Formula  Symmetry  Functional  Remark  Calculated excess of the least direct gap over the band gap in TASK [eV]
Sn$_2$Pr$_2$O$_7$ pyrochlore  -  TASK  4f levels left out  0.00
BaHf(PO4)2  C2/m  TASK  -  0.02
CaAl2C2  P-3m1  TASK  -  1.15